Computed values

crystal & symmetry & case & theory & remark & result \\
\hline
LaIr4Ge3P9 & R3 & temperature: 300 & r2SCAN meta-GGA & - & lattice thermal conductivity in its best direction at 300 K by the Boltzmann equation in r2SCAN 18.55 W/(m K); mean lattice thermal conductivity with one isotope of each element at 300 K by the Boltzmann equation in r2SCAN 17.63 W/(m K); share of the heat-carrying phonons' scattering that is by four-phonon collisions at 300 K by the Boltzmann equation in r2SCAN 3.9 %; free path beyond which half of the heat is carried at 300 K by the Boltzmann equation in r2SCAN 200.8 nm; lattice thermal conductivity along a at 300 K by the Boltzmann equation in r2SCAN 16.83 W/(m K); lattice thermal conductivity along b at 300 K by the Boltzmann equation in r2SCAN 16.83 W/(m K) \\
AuScO2 & R-3m & temperature: 300 & r2SCAN meta-GGA & - & lattice thermal conductivity in its best direction at 300 K by the Boltzmann equation in r2SCAN 22.42 W/(m K); mean lattice thermal conductivity with one isotope of each element at 300 K by the Boltzmann equation in r2SCAN 17.84 W/(m K); share of the heat-carrying phonons' scattering that is by four-phonon collisions at 300 K by the Boltzmann equation in r2SCAN 13.2 %; free path beyond which half of the heat is carried at 300 K by the Boltzmann equation in r2SCAN 44.5 nm; lattice thermal conductivity along a at 300 K by the Boltzmann equation in r2SCAN 15.53 W/(m K); lattice thermal conductivity along b at 300 K by the Boltzmann equation in r2SCAN 15.53 W/(m K) \\
GaAl2P3 & Cc & - & r2SCAN+rVV10 & - & lattice thermal conductivity in its best direction at 300 K by the Boltzmann equation in r2SCAN 40.12 W/(m K); rise in the lattice thermal conductivity in r2SCAN with dispersion forces at 300 K with one isotope of each element 2.13 % \\
Sc2TeS2 & Immm & - & r2SCAN+rVV10 & - & lattice thermal conductivity in its best direction at 300 K by the Boltzmann equation in r2SCAN 7.97 W/(m K) \\
Cu2SnSe2S & Cc & temperature: 300, grain: 20 & r2SCAN meta-GGA & without scattering by electrons & lattice thermal conductivity in its best direction at 300 K by the Boltzmann equation in r2SCAN 3.95 W/(m K); mean lattice thermal conductivity with one isotope of each element at 300 K by the Boltzmann equation in r2SCAN 3.74 W/(m K); lattice thermal conductivity along a at 300 K by the Boltzmann equation in r2SCAN 3.84 W/(m K); lattice thermal conductivity along b at 300 K by the Boltzmann equation in r2SCAN 3.44 W/(m K); lattice thermal conductivity along c at 300 K by the Boltzmann equation in r2SCAN 3.82 W/(m K) \\